DFT results

With r2SCAN meta-GGA, we obtain for Er2RuZn3 [R-3m] (remark: 4f moments left out) a total magnetic moment of 0.00 μB per formula unit.
Calculations on YTi3TaN5 [Pmmn] with DFT (PBEsol) yield a magnetic moment of 0.00 μB/formula unit.
Calculations on AgPb4 [Ccce] with r2SCAN meta-GGA yield a total spin moment of 0.00 μB per formula unit.
With r2SCAN meta-GGA, we obtain for Fe5PtPdNi3 [Amm2] (remark: another spin order may be lower) a magnetic moment per formula unit of 17.20 μB.
With r²SCAN+D4, we obtain for spinel MgCr2O4 (remark: in its own antiferromagnetic order) a magnetic moment of 0.00 μB per formula unit.
Calculations on SrB2O3F2 [P31m] with r2SCAN meta-GGA yield a net magnetic moment of 0.00 μB per formula unit.
With r2SCAN meta-GGA, we obtain for CsKCu4S4 [Cmmm] a magnetic moment per formula unit of 0.00 μB.
With r2SCAN meta-GGA, we obtain for LaNi2Al3 [Cmcm] a total spin moment per formula unit of 0.00 μB.
With r²SCAN+rVV10, we obtain for C7H19Cl2CuN3 [P-1] a total spin moment of 0.00 μB/formula unit.
Calculations on cubic perovskite BaMoO3 [Pm-3m] with r2SCAN meta-GGA yield a net moment of 0.00 μB/formula unit.
With r²SCAN+U, we obtain for CrThO3 [Pnma] a total magnetic moment of 0.00 μB/formula unit.
With r²SCAN+rVV10, we obtain for Cs2SnTe4 [C2] a total spin moment of 0.00 μB/formula unit.
With r2SCAN meta-GGA, we obtain for CdAl2SeS3 [Pc] a magnetic moment per formula unit of 0.00 μB.
Calculations on V3Mn4Al [Pmmm] with r2SCAN meta-GGA yield a net magnetic moment of 4.10 μB per formula unit.
With r2SCAN meta-GGA, we obtain for Ac4Cu3IrO12 [P2/m] (remark: the magnetic order is undecided) a total spin moment per formula unit of 2.28 μB.
Calculations on La3AsS3 [R3c] with r2SCAN meta-GGA yield a total spin moment of 0.00 μB/formula unit.
Calculations on Na2ZnSiS4 [Pc] with r²SCAN+rVV10 yield a net moment m per formula unit of 0.00 μB.
With r²SCAN+rVV10, we obtain for AgMgGaTe3 [C2221] a magnetic moment of 0.00 μB per formula unit.
Calculations on YbMnSiO5 [P-1] with r2SCAN meta-GGA (remark: the magnetic order is undecided) yield a magnetic moment of 0.6 μB/formula unit.
Calculations on LiAgAs2S4 [P1] with r2SCAN meta-GGA yield a total magnetic moment of 0.00 μB/formula unit.
With r²SCAN+U, we obtain for Cs3Sr2PuO6 [C2/m] a net magnetic moment of 3.0 μB per formula unit.
With r²SCAN+rVV10, we obtain for CdAlBS4 [I-4] a net moment per formula unit of 0.00 μB.
Calculations on Bi4Ta2O11 [P-1] with HSE06 hybrid DFT yield a total magnetic moment of 0.00 μB/formula unit.
Calculations on BiMn2O5 [Pbam] with HSE06 hybrid DFT (remark: in its own antiferromagnetic order) yield a net moment m per formula unit of 0.00 μB.